Computed values

IrPtNi4Al6 [I4mm, tetragonal] by HSEsol => unit cell volume 295.3 Å³, number of atoms in the cell 24
La2ScInO6 [P2_1/c, monoclinic] by GGA-PBEsol => unit cell volume 270.3 Å³, number of atoms in the cell 20
SrSO3 [P2_1/m, monoclinic] by r²SCAN => conventional cell volume (10 atoms) 141.4 Å³, volume per atom 14.14 Å³
TiHfMoSi6 [P2] by GGA-PBEsol => unit cell volume (Z = 1) 128.2 Å³, volume per atom 14.25 Å³